DFT results

1. Hf2ZrRu5B2 (P4/mbm): DFT-r2SCAN unscreened Drude plasma energy 3.45 eV, minimum unscreened plasma energy over polarizations 3.12 eV, lowest plasmon energy 14.80 eV, α_s (opaque sample) 48 %, visible light transmission (VLT) through a 10 nm film 19 %, energy width ΔE of the hyperbolic window 0.00 eV
2. InAl2P3 (Pmn2_1): DFT-r2SCAN (remark: without LO-TO splitting) ω_max(Γ) 454 cm^-1
3. Janus SnSeS (P3m1): DFT-r2SCAN (remark: signs depend on the cell's orientation) nonlinear optical coefficient d22 -13.6 pm/V, nonlinear optical coefficient d33 -12.7 pm/V, nonlinear optical coefficient d31 -6.30 pm/V
4. Mn2Pt9Cu (P4/mmm): DFT-r2SCAN electric field gradient V_zz at Mn -0.15 ×10²¹ V/m², quadrupole asymmetry parameter for manganese 0.00, absolute value of eQV_zz/h at the manganese nucleus 1.17 MHz, highest-frequency Mn NQR line 0.350 MHz, electric field gradient V_zz at Cu 0.41 ×10²¹ V/m², quadrupole asymmetry parameter for copper 0.00
5. Cu2BiSbS2Cl4 (Amm2): vdW-DF3-opt1 m_e* 0.42 m₀
6. Nd2MgRuO6 (P2_1/c): r²SCAN shifted to the HSE06 gap refractive index for 589 nm light polarised parallel to the a-axis 2.00, refractive index n_b at 589 nm 3.65, refractive index at 589 nm normal to the ab plane 3.44
7. CuAu6Sn (C2/m): DFT-r2SCAN ω_p 5.86 eV, rms band velocity at the Fermi level 9.57 ×10⁵ m/s, interconnect figure of merit ρλ 14.3 ×10⁻¹⁶ Ω m², min. plasma freq. 5.13 eV, max. plasma freq. 6.35 eV, resistivity scaling figure of merit ρλ for the best axis 12.2 ×10⁻¹⁶ Ω m²
8. anatase TiO2 (I41/amd), interstitial Au: r²SCAN with HSE06 band edges (remark: further charges may be stable) E(3+/+) - E_VBM 2.36 eV, E_CBM - E(3+/+) 1.27 eV
9. NaSrBO3 (P2_1/c): DFT-r2SCAN splitting of the top two valence bands 0.00 eV
10. SrNi3In2 (P6/mmm): DFT-r2SCAN modulus of elasticity in shear 49.5 GPa, elastic modulus (E) 126 GPa, negative ratio of transverse to axial strain 0.27, D_calc 7.40 g/cm³, bulk modulus (K) 89.3 GPa, universal anisotropic index 0.13
11. C7H5O2Cl (P21): r²SCAN+SOC VB spin splitting 1 meV, spin splitting of the conduction band 0.00 meV
12. Rb2SnO2 (P2_12_12_1): DFT-r2SCAN electric field gradient V_zz at Sn -23.7 ×10²¹ V/m², quadrupole asymmetry parameter for tin 0.40
13. Dy2OS2 (Pnma), Mg-for-Dy substitution (MgDy), site 4c at 0.16 0.25 0.76, in the growth that favours it most: r²SCAN with HSE06 band edges (remark: further charges may be stable) defect formation energy of the 0 charge state for E_F at the valence band edge 1.37 eV, defect formation energy of the -1 charge state for E_F at the valence band edge 1.85 eV
14. Tl2Pu2Br7 (Cmmm): DFT-HSE06 computed bandgap E_g for a single spin orientation 4.18 eV
15. BaNi5Ge3 (Cmcm): DFT-r2SCAN ω_p 2.68 eV, rms band velocity at the Fermi level 2.88 ×10⁵ m/s, interconnect figure of merit ρλ 21.2 ×10⁻¹⁶ Ω m², min. plasma freq. 2.30 eV, max. plasma freq. 3.11 eV, resistivity scaling figure of merit ρλ for the best axis 16.2 ×10⁻¹⁶ Ω m²
16. ordered Cd0.25Zn0.75Te (I-42m): Stillinger-Weber (force field) G_Hill 20.79 GPa, Hill-averaged Young's modulus 54.94 GPa, single-crystal elastic constant C11 74.58 GPa, single-crystal elastic constant C12 41.81 GPa, single-crystal elastic constant C13 39.29 GPa, single-crystal elastic constant C33 71.70 GPa
17. SrMgZn2F8 (Cmmm): DFT-r2SCAN computed minimum direct band gap 5.67 eV
18. YTe2 (P4/nmm): PBEsol+SOC transition temperature T_c calculated with μ* set to 0.10 0.73 K, transition temperature T_c calculated with μ* set to 0.16 0.15 K
19. Ca2Ir2Cu (Immm): DFT-r2SCAN (remark: metallic, and in good metals electrons carry most of the heat) electronic heat conductivity λ_e at 300 K by the Wiedemann–Franz–Lorenz law 73 W/m-K, ratio of bulk modulus to shear modulus 2.33, longitudinal sound velocity 4.31 km/s, sound velocity v_T (shear mode) 2.25 km/s, average sound velocity 2.52 km/s, Debye temperature 276 K, amorphous limit of the lattice thermal conductivity 0.66 W/m-K
20. EuZnSi (P63/mmc): DFT-r2SCAN reflectance dip wavelength 420 nm, reflectivity at the dip 33 %
21. CrNi6Sn (P4/mmm): DFT-r2SCAN magnetic moment per atom 0.27 Bohr magnetons per atom
22. Sc2YGaN4 (R3m): DFT-HSE06 computed minimum direct band gap 2.535 eV
23. Ca5Cu2Zn (I4/mcm): DFT-r2SCAN real part of the relative permittivity at 633 nm -11, ε_2 at 633 nm 8.7
24. CaInAlF6 (P312): r²SCAN shifted to the HSE06 gap photon energy hν at the 1 per micron onset of direct absorption 5.26 eV, computed offset of the absorption onset above the band gap 0.14 eV, photon energy hν at the 10 per micron onset of direct absorption 5.29 eV, optical absorption coefficient for vertical transitions at a wavelength of 589 nm 0.00 per μm, ideal solar conversion efficiency of a 0.5 micron thick PV cell without phonon-assisted absorption 0.0 %
25. Na2ZrGe2O7 (P-1): DFT-r2SCAN (remark: without LO-TO splitting) ω_max(Γ) 926 cm^-1
26. Bi4Se3S3 (Pmc21), F on S's site, site 2b at 0.5 0.45 0.27, in the growth that favours it most: r²SCAN+rVV10 with HSE06 band edges defect formation energy of the +1 charge state for E_F at the valence band edge -0.72 eV, defect formation energy of the -1 charge state for E_F at the valence band edge 2.35 eV
27. P21/m HfS3(001) on I4/mmm Na4OI2(001): r²SCAN+rVV10 W_sep 0.210 J/m², shortest interfacial contact distance 3.42 Å, interfacial dipole energy 0.167 eV
28. WSe2 (R-3m): r²SCAN+rVV10 DOS near E_F (about ±0.2 eV) 0.394 states/eV per atom
29. TlUF5 (P21/c): r²SCAN+U shifted to the HSE06 gap refractive index at 589 nm approximately along c* 1.71, index of refraction at 589 nm along a principal axis tilted 9° from a 1.72, refractive index n_b at 589 nm 1.74
30. RbSe3S (P-1): r²SCAN+rVV10 shifted to the HSE06 gap computed offset of the absorption onset above the band gap 0.38 eV, optical absorption coefficient for vertical transitions at a wavelength of 589 nm 13 per μm, ideal solar conversion efficiency of a 0.5 micron thick PV cell without phonon-assisted absorption 10.5 %
31. ZnGeN2 (R-3m): MGGAC hole effective mass (harmonic mean over directions) 0.637 m₀
32. BaBi6O4(PO4)4 (P-1): DFT-r2SCAN (remark: without LO-TO splitting) ω_max(Γ) 1053 cm^-1